First-principles data

rMS-RPBEl gives LaRu2Al2 (I4/mmm) a volume of the conventional unit cell (10 atoms) of 191.6 Å³.
PET-OMAD-S (machine-learned potential) gives AlB2-type ScB2 a cell volume V of 29.48 Å³ and a number of atoms in the cell of 3.
SevenNet-0 (machine-learned potential) predicts that CeB2C2 (P4/mbm) has a conventional cell volume of 108.1 Å³, a number of formula units Z of 2 and a volume per atom of 10.81 Å³.
r²SCAN+D4 gives Mo2SeS3 (P3m1) a cell volume V of 112.6 Å³, a number of formula units Z of 1 and a volume per atom of 18.77 Å³.
HSE06 predicts that SnSi5 (C2/m) has a unit cell volume (Z = 4) of 533.4 Å³.
r2SCAN gives RuO3 (R-3c) a cell volume (hexagonal axes, Z = 6) of 262.8 Å³.
PBE+D3 gives AgO4I (I-42m) a unit cell volume of 200.2 Å³ and a number of formula units Z of 2.
r2SCAN predicts that Hf9GeTe17 (P3m1) has a unit-cell volume of 853.5 Å³ and a number of atoms in the cell of 27.
r2SCAN gives ZnAlF6 (R-3) a unit cell volume (hexagonal axes, 24 atoms) of 264.0 Å³.
r2SCAN gives MgLiCuSiSTe3 (P1) a cell volume of 209.2 Å³ and a number of formula units Z of 1.
rigid-ion Morse (force field) gives TiSiO4 (C2) a unit cell volume (24 atoms) of 437.6 Å³ and a volume per atom of 18.23 Å³.
r2SCAN gives Zr4Fe2Pd2Bi3Sb (C2) a unit cell volume (24 atoms) of 502.0 Å³ and a volume per atom of 20.92 Å³.
LDA gives GeSiCSn (R3m) a cell volume V (hexagonal axes, 24 atoms) of 425.3 Å³.
r2SCAN predicts that SrGe3Si4 (R-3m) has a unit-cell volume (hexagonal axes) of 2142 Å³ and a number of formula units Z of 12.
r2SCAN gives NbP (P-6m2) a volume of the conventional unit cell of 31.96 Å³ and a number of formula units Z of 1.
PBEsol predicts that ScTiCu4SiAl (P4/mmm) has a unit-cell volume (Z = 1) of 107.3 Å³ and a volume per atom of 13.41 Å³.
HSE06 predicts that TiTa2NiSi4 (Pm) has a unit cell volume of 116.0 Å³ and a number of formula units Z of 1.
r²SCAN+U gives Na5CoO4 (Pbca) a unit cell volume (80 atoms) of 1082 Å³.
PBEsol predicts that InSH (P-6m2) has a cell volume of 42.65 Å³, a number of formula units Z of 1 and a volume per atom of 14.22 Å³.
LDA predicts that rock-salt KBr has a conventional cell volume of 257.0 Å³ and a number of formula units Z of 4.
PBEsol+U predicts that SrMoAsO6 (P312) has a unit cell volume (Z = 1) of 120.9 Å³.
r²SCAN+rVV10 predicts that Ba3Cu4Sb4 (C2/m) has a volume of the conventional unit cell of 578.6 Å³, a number of formula units Z of 2 and a volume per atom of 26.30 Å³.
r²SCAN+rVV10 predicts that Ca4Rh (Cmce) has a unit cell volume of 702.2 Å³, a number of formula units Z of 4 and a volume per atom of 35.11 Å³.
r2SCAN predicts that SrCdGa3 (I-4m2) has a unit-cell volume (Z = 2) of 221.0 Å³ and a volume per atom of 22.10 Å³.
r2SCAN predicts that Zn2PtO4 (Imma) has a unit cell volume (Z = 4) of 312.8 Å³ and a volume per atom of 11.17 Å³.
LDA predicts that orthorhombic Ga2Se3 (Imm2) has a unit cell volume of 235.6 Å³ and a number of formula units Z of 2.
PET-MAD-S 1.6 (machine-learned potential) gives SrGa3Si (I4mm) a volume of the conventional unit cell (10 atoms) of 207.3 Å³.
LDA gives InGaSb2 (P3m1) a conventional cell volume of 123.0 Å³ and a number of formula units Z of 1.
EAM (force field) gives Ti2PtNiAl2 (P-6m2) a unit cell volume of 95.07 Å³ and a number of atoms in the cell of 6.
PET-OMat-S (machine-learned potential) gives Mg3ZnO4 (P4/mmm) a unit cell volume of 78.34 Å³ and a number of formula units Z of 1.
r²SCAN+rVV10 gives ZrNi8InGa6 (P4/mmm) a unit cell volume (Z = 1) of 203.5 Å³ and a volume per atom of 12.72 Å³.
PBE gives ordered Hf0.5Zr0.5N (P-6m2) a cell volume (16 atoms) of 190.5 Å³.